Computed values

Q: What does r²SCAN+U give for a NiTi2O5(001) slab [Cmcm, #63] (outermost layer NiO, subsurface O, from the bulk band edges)?
A: The surface electron affinity is 2.93 eV.

Q: What does r²SCAN+rVV10 give for Cs3Tl3CaCl8 [R-3m, #166]?
A: The valence-band hole effective mass within the ab plane is 1.6 m0 and the effective hole mass along the crystallographic c axis is 3.5 m0.